First-principles data

Hole transport in SnZnSbAs (space group Cc, No. 9) was studied in r2SCAN + spin-orbit coupling (remark: The undoped crystal's own electrons and holes change the coefficient by 10 μV/K or more up to 10¹⁸ per cm³ at 300 K, up to 10¹⁹ at 600 K and up to 10¹⁹ at 900 K, and the second set's often at heavier doping and lower temperature too. Those values, of which some even have their sign reversed, hang on the gap, and on giving electrons and holes the same relaxation time. r2SCAN usually makes a gap too narrow. HSE06 gives these bands a gap of 0.45 eV), where its Seebeck coefficient at 600 K (doping 1e+18 per cm³) equals -15 μV/K, its Seebeck coefficient at 600 K (doping 1e+19 per cm³) equals 243 μV/K, its Seebeck coefficient at 600 K (doping 1e+20 per cm³) equals 138 μV/K and its Seebeck coefficient at 600 K (doping 1e+21 per cm³) equals 58 μV/K. Hole transport in ZnMgO2 (space group P3m1, No. 156) was studied in HSE06 + spin-orbit coupling, where its Seebeck coefficient at 600 K (doping 1e+18 per cm³) equals 761 μV/K, its Seebeck coefficient at 600 K (doping 1e+19 per cm³) equals 562 μV/K, its Seebeck coefficient at 600 K (doping 1e+20 per cm³) equals 365 μV/K and its Seebeck coefficient at 600 K (doping 1e+21 per cm³) equals 172 μV/K. Within HSE06 + spin-orbit coupling, electrons in TlHP2O7 (space group P21/c) is found to have a Seebeck coefficient at 600 K (doping 1e+18 per cm³) of -506 μV/K, a Seebeck coefficient at 600 K (doping 1e+19 per cm³) of -310 μV/K and a Seebeck coefficient at 600 K (doping 1e+20 per cm³) of -134 μV/K. Within HSE06 + spin-orbit coupling, hole transport in K5Te3 (space group I4/m, No. 87) (remark: The holes are so heavy that they may hop rather than move in bands, which the calculation assumes) is found to have a Seebeck coefficient at 600 K (doping 1e+18 per cm³) of -499 μV/K, a Seebeck coefficient at 600 K (doping 1e+19 per cm³) of 469 μV/K, a Seebeck coefficient at 600 K (doping 1e+20 per cm³) of 352 μV/K and a Seebeck coefficient at 600 K (doping 1e+21 per cm³) of 151 μV/K. Holes in CaSn2O3 (space group Pnma) was studied in HSE06 + spin-orbit coupling, where its Seebeck coefficient at 600 K (doping 1e+18 per cm³) equals 687 μV/K, its Seebeck coefficient at 600 K (doping 1e+19 per cm³) equals 489 μV/K, its Seebeck coefficient at 600 K (doping 1e+20 per cm³) equals 293 μV/K and its Seebeck coefficient at 600 K (doping 1e+21 per cm³) equals 112 μV/K. Holes in Ba2SrBi2 (space group Cmc21) was studied in HSE06 + spin-orbit coupling, where its Seebeck coefficient at 600 K (doping 1e+18 per cm³) equals 546 μV/K, its Seebeck coefficient at 600 K (doping 1e+19 per cm³) equals 350 μV/K, its Seebeck coefficient at 600 K (doping 1e+20 per cm³) equals 168 μV/K and its Seebeck coefficient at 600 K (doping 1e+21 per cm³) equals 57 μV/K. Within HSE06 + spin-orbit coupling, electron transport in Bi2Ba2O5 (space group P2_1/c, No. 14) is found to have a Seebeck coefficient at 600 K (doping 1e+18 per cm³) of -523 μV/K, a Seebeck coefficient at 600 K (doping 1e+19 per cm³) of -326 μV/K, a Seebeck coefficient at 600 K (doping 1e+20 per cm³) of -148 μV/K and a Seebeck coefficient at 600 K (doping 1e+21 per cm³) of -37 μV/K. Within HSE06 + spin-orbit coupling, electron transport in NaClO3 (space group P2_13, No. 198) (remark: The electrons are so heavy that they may hop rather than move in bands, which the calculation assumes) is found to have a Seebeck coefficient at 600 K (doping 1e+18 per cm³) of -850 μV/K, a Seebeck coefficient at 600 K (doping 1e+19 per cm³) of -651 μV/K, a Seebeck coefficient at 600 K (doping 1e+20 per cm³) of -453 μV/K and a Seebeck coefficient at 600 K (doping 1e+21 per cm³) of -253 μV/K.